Q: What does r2SCAN shifted to the HSE06 gap give for monoclinic BaPuV2O8 [C2/m]?
A: The photon energy at which the direct absorption coefficient reaches 1 μm⁻¹ is 3.37 eV, the calculated onset–gap separation (E_onset − E_gap) is 0.10 eV, the photon energy at which the direct absorption coefficient reaches 10 μm⁻¹ is 5.12 eV, the absorption coefficient at 589 nm from direct transitions is 0.00 per μm and the theoretical maximum power conversion efficiency of a 0.5 μm thick solar cell from direct absorption is 1.0 %.

Task: estimate the r2SCAN result for orthorhombic Hg(OH)F [P212121].
Answer: avg. Bader vol. (Hg) 20.3 Å³, avg. Bader vol. (O) 14.3 Å³, avg. Bader vol. (H) 1.3 Å³ and avg. Bader vol. (F) 15.2 Å³

Task: estimate the r2SCAN result for a-Fe0.81B0.135Si0.035C0.02 (remark: a learned potential made the glass).
Answer: mass density ρ_m 7.26 g/cm^3

Task: estimate the r2SCAN result for monoclinic Sr2TbRuO6 [P21/c] (remark: without LO-TO splitting).
Answer: top zone-centre optical mode 758 cm-1

Task: estimate the r2SCAN+rVV10 result for NdSBr [P21/c].
Answer: V_zz at the S nucleus -1.26 ×10²¹ V/m², η_Q(S) 0.85, unsigned quadrupole coupling constant (QCC) of S 2.12 MHz, highest NQR transition frequency for S 1.18 MHz, V_zz at the Br nucleus -10.4 ×10²¹ V/m² and η_Q(Br) 0.81

Task: estimate the r2SCAN result for tetragonal Mg2HfZr7Zn2 [I4mm] (uniaxially strained by +1% along [001]).
Answer: V/N 21.8 A^3/atom

Q: What does vdW-DF-cx give for tetragonal Ir3NiSi2 [P-4m2]?
A: The DOS near E_F (about ±0.4 eV) is 0.626 states/eV per atom.

Task: estimate the r2SCAN result for orthorhombic SrCaCu3 [Cmcm].
Answer: ratio of absorption cross-section to particle volume for a small sphere suspended in water at wavelengths of 400 to 700 nm 30 μm²/μm³ and ratio of absorption cross-section to particle volume for a small sphere suspended in water at wavelengths of 700 to 1350 nm 7.1 μm²/μm³

Task: estimate the r2SCAN result for rhombohedral HfZnAsN [R-3m].
Answer: calculated energy gap 0.00 eV

Task: estimate the r2SCAN result for SnPtTe4 [P2/m].
Answer: ΔH_f -0.15 eV per atom

Q: What does r2SCAN give for tetragonal Rh8Pd [I4/mmm]?
A: The Fermi-level density of states is 1.40 per eV per atom.

Task: estimate the r2SCAN result for trigonal Hf4TiAl3C7 [P3m1].
Answer: ΔH_f -0.76 eV per atom

Task: estimate the r2SCAN shifted to the HSE06 gap result for rhombohedral AuScS2 [R3m].
Answer: n(0) 2.96, optical dielectric constant 8.79, n at 589 nm 3.50, optical anisotropy Δn in the long-wavelength limit 0.320, birefringence value (Δn) at λ = 589 nm 0.429 and photon energy at which the direct absorption coefficient reaches 1 μm⁻¹ 2.42 eV

Task: estimate the r2SCAN with HSE06 band edges result for a S-on-F substitution (S_F) in cubic BaF2 [Fm-3m] (at the chemical potential limit most favorable to the defect) (remark: further charges may be stable).
Answer: formation energy in the 0 charge state with the Fermi level at the valence band maximum 2.97 eV and formation energy in the -1 charge state with the Fermi level at the valence band maximum 7.70 eV

Task: estimate the r2SCAN+rVV10 result for Ca2SiSe4 [Pnma] (at 600 K).
Answer: a-axis lattice thermal conductivity 0.86 W m⁻¹ K⁻¹, LTC along the b-axis 1.2 W m⁻¹ K⁻¹ and c-axis lattice thermal conductivity 1.6 W m⁻¹ K⁻¹

Q: What does r2SCANh give for orthorhombic DyLuS3 [Pnma] (non-spin-polarized)?
A: The crystallographic density D_x is 6.35 g/cm^3.

Q: What does r2SCAN give for tetragonal CaNbRh2 [P4/mmm]?
A: The unscreened plasma frequency is 3.91 eV, the root-mean-square Fermi velocity is 3.64 ×10⁵ m/s, the ρ·λ is 13.2 ×10⁻¹⁶ Ω m², the ω_p,min is 3.29 eV, the max. plasma freq. is 4.19 eV and the ρλ product along the best axis is 12.3 ×10⁻¹⁶ Ω m².

Q: What does r2SCAN give for tetragonal K2Na4Be2O5 [P42/mnm] (remark: without LO-TO splitting)?
A: The top zone-centre optical mode is 1007 cm-1.

Q: What does HSE06 + spin-orbit coupling give for p-type carriers in tetragonal Be2SeS [I-42d]?
A: The highest power factor normalised by the relaxation time at 300 K is 9.5 ×10¹⁰ W/(m K² s), the highest power factor normalised by the relaxation time at 600 K is 35 ×10¹⁰ W/(m K² s) and the highest power factor normalised by the relaxation time at 900 K is 68 ×10¹⁰ W/(m K² s).

Task: estimate the HSE06 result for Mo2CuAl [P4/mmm].
Answer: DOS near E_F (about ±0.2 eV) 0.346 states/eV per atom and Fermi-surface average of v_F 7.501 10⁵ m/s

Task: estimate the r2SCAN+rVV10 result for monoclinic La4PtTe2S [P2/m] (remark: metallic, and in good metals electrons carry most of the heat).
Answer: bulk/shear modulus ratio 2.24, longitudinal elastic wave velocity (v_l) 3.81 km s⁻¹, transverse sound velocity 2.02 km s⁻¹, average sound velocity 2.25 km s⁻¹, Debye temperature T_D 215 K and amorphous limit of the lattice thermal conductivity 0.45 W m⁻¹ K⁻¹

Q: What does r2SCAN give for a (11-23) slab of palmierite-type Sr3V2O8?
A: The surface energy σ is 0.77 J m-2.

Task: estimate the r2SCAN result for BaYCuS3 [Cmcm].
Answer: fixed-lattice dE_CBM/dT at 300 K -0.14 meV/K, conduction band edge shift due to zero-point motion in a fixed cell -53 meV and fixed-lattice ΔE_CBM(300 K) -80 meV

Task: estimate the r2SCAN result for tetragonal Mg5Pd4Ag [P4/mmm].
Answer: NN Mg–Pd separation 2.73 Å and NN Mg–Ag separation 2.87 Å

Task: estimate the r2SCAN with HSE06 band edges result for a N-on-O substitution (N_O) in monoclinic CoNbO4 [C2/m] (4i site at (0.26, 0, 0.64)).
Answer: (+1/0) charge transition level above the VBM 1.36 eV, (+1/0) charge transition level below the CBM 2.01 eV, (0/-1) charge transition level above the VBM 2.24 eV and (0/-1) charge transition level below the CBM 1.13 eV

Task: estimate the r2SCAN result for rhombohedral TlZnF6 [R-3].
Answer: Fermi-level density of states g(E_F) in the presence of SOC 0.34 per eV per atom

Q: What does r2SCAN+rVV10 give for a film of Cu3Au(111) on polar orthorhombic hafnia-structured ZrO2(110)?
A: The interface spacing is 2.24 Å.

Q: What does r2SCAN give for a (110) slab of orthorhombic Ni3Pt [Pmmm] (top layer Ni3Pt, then Ni3Pt)?
A: The directionally averaged tensile surface stress is 2.3 N/m.

Q: What does r2SCAN+rVV10 give for triclinic USe2O7 [P-1]?
A: The ΔE_hull is 2 meV per atom, the E_coh is 4.92 eV per atom, the crystallographic density D_x is 5.06 g/cm^3 and the formation enthalpy with spin-orbit coupling is -1.796 eV per atom.

Task: estimate the r2SCAN+U result for a (10-14) slab of rhombohedral ZnMn3O7 [R-3] (top layer O, then O and Mn).
Answer: μ_loc (topmost Mn atoms) 2.50 μB

Q: What does r2SCAN give for cubic Ti2CrCo [Fm-3m]?
A: The CIELAB lightness L* is 76, the redness (a*) is 3, the CIELAB b* is 2 and the C* (CIELAB color) is 3.

Q: What does r2SCAN+rVV10 give for a (201) slab of orthorhombic SrCa3Te4 [Cmmm] (top layer SrCa3Te4, then SrCa3Te4)?
A: The surface energy σ is 0.45 J m-2.